| compound | symmetry | theory | result |
|---|---|---|---|
| BaAlSn | P-6m2 | r2SCAN+rVV10 | cell volume per atom 32.1 Å³/atom |
| NaInO2 (sodium indate) | R-3m | GGA-PBE | cell volume per atom 12.9 Å³/atom |
| cadmium metagermanate ilmenite | R-3 | HSE | calculated minimum vertical gap between the valence and conduction bands 3.52 eV |
| BaMnZnAs2 | P4/nmm | r2SCAN+rVV10 | theoretical density 5.94 g cm⁻³; decomposition energy ΔEd (compound minus competing phases) 15 meV per atom; E_coh 3.61 eV per atom |